Simulation summary

DFT-r2SCAN predicts that BaCuSn₂ (Cmcm) has an average interband dielectric loss factor ε″ over the 800–2500 nm band of 18.
DFT-r2SCAN predicts that CrRu4Al3 (I4/mmm) has an average interband dielectric loss factor ε″ over the 800–2500 nm band of 31.
DFT-r2SCAN predicts that Y₂PtAgAl₄ (Amm2) has an average interband dielectric loss factor ε″ over the 800–2500 nm band of 26.
r²SCAN+rVV10 gives La₈Ir₃PtTe₄ (R-3m) an average interband dielectric loss factor ε″ over the 800–2500 nm band of 8.2.
DFT-r2SCAN predicts that BaMg₂Au₂Sn₂ (R-3m) has an average interband dielectric loss factor ε″ over the 800–2500 nm band of 12.
DFT-r2SCAN predicts that MnPt₂ (Cmcm) has an average interband dielectric loss factor ε″ over the 800–2500 nm band of 45.
DFT-r2SCAN gives VRuGe (P-3m1) an average interband dielectric loss factor ε″ over the 800–2500 nm band of 28.
DFT-r2SCAN predicts that Ag₉Au₂Sb (P4/mmm) has an average interband dielectric loss factor ε″ over the 800–2500 nm band of 40.